## hexagonal Y3WO6(BO3) in No. 173
r2SCAN meta-GGA results
electron Fröhlich coupling constant: 4.33
electron-polaron binding energy Eb: 322 meV
m*_pol (electron): 8.9 m0
average longitudinal optical (LO) phonon energy: 70 meV

## Al4GeO8 in C2/m
r2SCAN meta-GGA results
electron Fröhlich coupling constant: 1.68
electron-polaron binding energy Eb: 163 meV
m*_pol (electron): 0.60 m0
Frohlich coupling strength for holes: 6.09
average longitudinal optical (LO) phonon energy: 95 meV

## hexagonal Dy3CuSnS7 in No. 173
r2SCAN meta-GGA results
electron Fröhlich coupling constant: 1.38
electron-polaron binding energy Eb: 45 meV
m*_pol (electron): 0.91 m0
Frohlich coupling strength for holes: 1.57
h⁺ polaron binding energy: 51 meV
effective mass of the hole polaron: 1.3 m0

## orthorhombic cuprous aluminum tetrachloride in No. 33
r2SCAN+rVV10 and r2SCAN results
electron Fröhlich coupling constant: 1.60
electron-polaron binding energy Eb: 47 meV
m*_pol (electron): 0.55 m0
Frohlich coupling strength for holes: 7.77
average longitudinal optical (LO) phonon energy: 29 meV

## AgAlTe2 in Pmn21
r2SCAN+rVV10 and r2SCAN results
electron Fröhlich coupling constant: 0.165
electron-polaron binding energy Eb: 4.8 meV
m*_pol (electron): 0.13 m0
Frohlich coupling strength for holes: 0.349
h⁺ polaron binding energy: 10 meV
effective mass of the hole polaron: 0.50 m0

## monoclinic Cu2HfTe2Se in No. 12
r2SCAN meta-GGA results
electron Fröhlich coupling constant: 0.500
electron-polaron binding energy Eb: 9.6 meV
m*_pol (electron): 1.1 m0
Frohlich coupling strength for holes: 0.293
h⁺ polaron binding energy: 5.6 meV
effective mass of the hole polaron: 0.35 m0

## AlSb in F-43m
r2SCAN+rVV10 and r2SCAN results
electron Fröhlich coupling constant: 0.120
electron-polaron binding energy Eb: 5.0 meV
m*_pol (electron): 0.33 m0
Frohlich coupling strength for holes: 0.131
h⁺ polaron binding energy: 5.5 meV
effective mass of the hole polaron: 0.41 m0

## monoclinic Na3BN2 in No. 14
r2SCAN meta-GGA results
electron Fröhlich coupling constant: 2.20
electron-polaron binding energy Eb: 109 meV
m*_pol (electron): 0.70 m0
Frohlich coupling strength for holes: 6.07
average longitudinal optical (LO) phonon energy: 48 meV

## thortveitite-type yttrium disilicate
r2SCAN meta-GGA results
electron Fröhlich coupling constant: 2.24
electron-polaron binding energy Eb: 169 meV
m*_pol (electron): 0.87 m0
average longitudinal optical (LO) phonon energy: 73 meV

## tetragonal KMgSb in No. 129
r2SCAN+rVV10 and r2SCAN results
electron Fröhlich coupling constant: 0.892
electron-polaron binding energy Eb: 20 meV
m*_pol (electron): 0.35 m0
Frohlich coupling strength for holes: 1.76
h⁺ polaron binding energy: 39 meV

## trigonal CaZn2As2 in No. 164
r2SCAN meta-GGA results
electron Fröhlich coupling constant: 0.438
electron-polaron binding energy Eb: 13 meV
m*_pol (electron): 0.22 m0
Frohlich coupling strength for holes: 0.462
h⁺ polaron binding energy: 14 meV
effective mass of the hole polaron: 0.33 m0

## triclinic C12H12F4O8Zn in No. 2
r2SCAN+rVV10 and r2SCAN results
electron Fröhlich coupling constant: 4.30
electron-polaron binding energy Eb: 248 meV
Frohlich coupling strength for holes: 10.7
average longitudinal optical (LO) phonon energy: 55 meV

## hexagonal Nd3UO6Cl3 in No. 176
r2SCAN meta-GGA results
electron Fröhlich coupling constant: 6.05
Frohlich coupling strength for holes: 3.18
h⁺ polaron binding energy: 153 meV
effective mass of the hole polaron: 2.3 m0
average longitudinal optical (LO) phonon energy: 46 meV

## K2Mg(SO4)2·6H2O in P21/c
r2SCAN meta-GGA results
electron Fröhlich coupling constant: 3.61
electron-polaron binding energy Eb: 195 meV
m*_pol (electron): 1.2 m0
average longitudinal optical (LO) phonon energy: 51 meV

## CuInHfSe2S in Cmcm
r2SCAN meta-GGA results
electron Fröhlich coupling constant: 1.27
electron-polaron binding energy Eb: 24 meV
m*_pol (electron): 0.57 m0
Frohlich coupling strength for holes: 1.05
h⁺ polaron binding energy: 20 meV
effective mass of the hole polaron: 0.38 m0

## monoclinic YAsP4 in No. 11
r2SCAN meta-GGA results
electron Fröhlich coupling constant: 0.185
electron-polaron binding energy Eb: 4.8 meV
m*_pol (electron): 0.48 m0
Frohlich coupling strength for holes: 0.241
h⁺ polaron binding energy: 6.2 meV
effective mass of the hole polaron: 0.84 m0

## monoclinic CaY4S7 in No. 8
r2SCAN meta-GGA results
electron Fröhlich coupling constant: 2.26
electron-polaron binding energy Eb: 69 meV
m*_pol (electron): 1.0 m0
Frohlich coupling strength for holes: 2.41
h⁺ polaron binding energy: 79 meV
effective mass of the hole polaron: 1.5 m0

## scheelite-type potassium periodate
r2SCAN meta-GGA results
electron Fröhlich coupling constant: 3.68
electron-polaron binding energy Eb: 131 meV
m*_pol (electron): 1.7 m0
Frohlich coupling strength for holes: 15.8
average longitudinal optical (LO) phonon energy: 34 meV

## tetragonal cadmium germanium nitride in No. 122
r2SCAN meta-GGA results
electron Fröhlich coupling constant: 0.401
electron-polaron binding energy Eb: 29 meV
m*_pol (electron): 0.16 m0
average longitudinal optical (LO) phonon energy: 71 meV

## monoclinic lanthanum dititanate
r2SCAN meta-GGA results
electron Fröhlich coupling constant: 4.02
electron-polaron binding energy Eb: 277 meV
average longitudinal optical (LO) phonon energy: 67 meV

## BaCaSi in Pnma
r2SCAN meta-GGA results
electron Fröhlich coupling constant: 0.502
electron-polaron binding energy Eb: 13 meV
m*_pol (electron): 0.33 m0
Frohlich coupling strength for holes: 0.897
h⁺ polaron binding energy: 23 meV

## BaSrZn2O2Se2 in P3m1
r2SCAN meta-GGA results
electron Fröhlich coupling constant: 1.10
electron-polaron binding energy Eb: 40 meV
m*_pol (electron): 0.27 m0
Frohlich coupling strength for holes: 2.11
h⁺ polaron binding energy: 78 meV
effective mass of the hole polaron: 1.6 m0

## monoclinic hafnium pyroarsenate in No. 15
r2SCAN meta-GGA results
electron Fröhlich coupling constant: 2.32
electron-polaron binding energy Eb: 155 meV
m*_pol (electron): 0.84 m0
average longitudinal optical (LO) phonon energy: 65 meV

## chalcopyrite Ga0.5Al0.5N
r2SCAN meta-GGA results
electron Fröhlich coupling constant: 0.579
electron-polaron binding energy Eb: 58 meV
m*_pol (electron): 0.29 m0
Frohlich coupling strength for holes: 1.53
h⁺ polaron binding energy: 154 meV